Simulation summary

cubic CsSnCl3 in Pm-3m / r²SCAN / cell volume (Z = 1) 172.4 Å³ / volume per atom 34.48 Å³
FeB-type YPt in #62 / GGA-PBEsol / volume of the conventional unit cell 171.4 Å³ / number of formula units Z 4
Zr₈O₃N₂ in #12 / r²SCAN / unit cell volume (Z = 2) 386.1 Å³
TlGeClF₂ in #11 / r²SCAN+rVV10 / cell volume (10 atoms) 217.4 Å³
defect chalcopyrite zinc gallium selenide / r²SCAN / unit cell volume (14 atoms) 338.7 Å³
Co₈Ni₃Cu₃ in #166 / r²SCAN / unit-cell volume (hexagonal axes, 42 atoms) 455.3 Å³ / volume per atom 10.84 Å³
Ti₃S₂Se₄ in #164 / r²SCAN+rVV10 / unit-cell volume 189.8 Å³ / number of formula units Z 1
Ac₃Au₂Si₂ in #44 / r²SCAN / unit cell volume 394.5 Å³ / number of formula units Z 2
InIrO in #2 / r²SCAN / volume of the unit cell (Z = 24) 1047 Å³
Ta2Ag2C in R-3m / r²SCAN / unit cell volume (hexagonal axes) 231.8 Å³ / number of formula units Z 3
GeSiO₄ in #5 / rigid-ion Morse (force field) / volume of the conventional unit cell (24 atoms) 423.4 Å³
CuRhS4 in P21/c / r²SCAN / unit-cell volume (12 atoms) 190.6 Å³ / volume per atom 15.88 Å³
TaGe in P63/mmc / GGA-PBEsol / unit cell volume (Z = 2) 86.43 Å³
AgCdVO₄ in #8 / r²SCAN / cell volume 384.2 Å³ / number of formula units Z 4 / volume per atom 13.72 Å³
Ta₃NbVN₅ in #156 / r²SCAN+SOC / conventional cell volume 103.8 Å³ / number of atoms in the cell 10 / volume per atom 10.38 Å³
PdAgC₂ in #194 / GGA-PBEsol / conventional cell volume 98.53 Å³ / number of formula units Z 2
Co2Pd2GeSi3 in Pm / GGA-PBEsol / conventional cell volume 106.1 Å³ / number of formula units Z 1
SiC in P63/mmc / PET-OMAD-S+D3(BJ) (machine-learned potential) / volume of the conventional unit cell (Z = 2) 61.72 Å³ / volume per atom 15.43 Å³
GdYScSbO₇ in #74 / r²SCAN / unit cell volume 560.6 Å³ / number of formula units Z 4
Sc₄TiC₄ in #87 / MACE-MPA-0 (machine-learned potential) / unit cell volume 247.4 Å³ / number of atoms in the cell 18
SrCu₂Ga in #12 / GGA-PBEsol / volume of the conventional unit cell (8 atoms) 161.7 Å³
HgPbCl₆ in #148 / r²SCAN+D3(BJ) / cell volume (hexagonal axes, 24 atoms) 623.5 Å³ / volume per atom 25.98 Å³
TbMn₂B₂ in #139 / r²SCAN (remark: not the ground state; doubtful) / volume of the conventional unit cell (10 atoms) 127.6 Å³
β-FeB in Pnma / vdW-DF-cx / volume of the unit cell (Z = 4) 62.48 Å³